Ba3La (Pm-3m, no. 221) by DFT (LDA) => mean Fermi velocity ⟨vF⟩ 3.797 10⁵ m/s
Ti3Te (Pm-3m) by DFT (PBEsol) (remark: doubtful) => mean Fermi velocity ⟨vF⟩ 2.604 10⁵ m/s
Bi2In (P6/mmm, no. 191) by r2SCAN+D3(BJ) (remark: doubtful) => mean Fermi velocity ⟨vF⟩ 10.87 10⁵ m/s
Y2InAl (Amm2) by MS1 (remark: doubtful) => mean Fermi velocity ⟨vF⟩ 3.083 10⁵ m/s
AgCdZr2 (P4/mmm, no. 123), using the Zr2AgZn cell parameters by SOGGA => mean Fermi velocity ⟨vF⟩ 3.917 10⁵ m/s
Bi2Zn (P-3m1, no. 164) by mBEEF => mean Fermi velocity ⟨vF⟩ 7.904 10⁵ m/s
Ru2RhPt (P2/m) by MS-PBEl => mean Fermi velocity ⟨vF⟩ 4.583 10⁵ m/s
IrMoV2 (Fm-3m, no. 225) by optB86b-vdW (remark: doubtful) => mean Fermi velocity ⟨vF⟩ 2.952 10⁵ m/s